Computed values

With GGA-PBEsol, we obtain for B6As5Sb [Pm, #6] (-3% biaxial (100) strain at constant perpendicular cell length) a mh* (harmonic average over directions) of 0.239 m_e, a strain energy Es of 30.46 meV/atom and a mean biaxial stress (tension positive) of -12.05 GPa. Calculations on interstitial Y in YBi(PO4)2 [I-4m2] with r2SCAN with HSE06 band edges yield a number of unpaired spins in charge state +3 of 0.00, a number of unpaired spins in charge state +2 of 1, a number of unpaired spins in charge state +1 of 0.00, a number of unpaired spins in charge state 0 of 1, a number of unpaired spins in charge state -1 of 0.00 and a number of unpaired spins in charge state -3 of 0.00. Calculations on Ba2Ru2ZnSb4 [I4/mmm, #139] with r²SCAN yield a mass per unit volume of 5.93 g cm⁻³, a decomposition energy (negative if stable) of 288 meV/atom, a cohesion energy of 3.56 eV/atom and an electronic DOS g(EF) of 0.59 per eV per atom. Calculations on La4Pd3Sb8 [P-4m2, #115] with r2SCAN+rVV10 yield an imaginary dielectric function ε2 (interband only) at 0.5 eV of 74, an imaginary dielectric function ε2 (interband only) at 0.75 eV of 45, an imaginary dielectric function ε2 (interband only) at 1 eV of 29, an imaginary dielectric function ε2 (interband only) at 1.25 eV of 19, an imaginary dielectric function ε2 (interband only) at 1.5 eV of 13 and an imaginary dielectric function ε2 (interband only) at 2 eV of 8.8. Calculations on Ba2LaFe3O9 [P4/mmm, #123] (double counting: following, kelvin: 600) with PBEsol+DMFT at 600 K yield a magnetic-ion share of the DMFT DOS at the gap edge where that share is smaller (0 if gapless or if a wide band sets the gap) of 0.00 %. With r²SCAN, we obtain for C19H16FN3O [P-1] a band gap Eg neglecting spin-orbit coupling (r2SCAN) of 2.70 eV. Calculations on KNaGeO3 [Pna2_1, #33] with r2SCAN shifted to the HSE06 gap yield a direct optical absorption onset E_onset at 1 μm⁻¹ of 5.35 eV, a calculated optical absorption onset relative to Eg of 0.34 eV, a direct optical absorption onset E_onset at 10 μm⁻¹ of 6.13 eV, a 589 nm absorption coefficient due to k-conserving transitions of 0.00 per μm and a limiting efficiency of a 0.5-micrometre-thick solar cell based on the direct absorption spectrum of 0.0 %. With r²SCAN, we obtain for La3Si2O [C2/c] a n(O 2p) per atom summed over filled states of 4.6 and a normalized first moment of the occupied O 2p projected density of states about EF of -5.14 eV.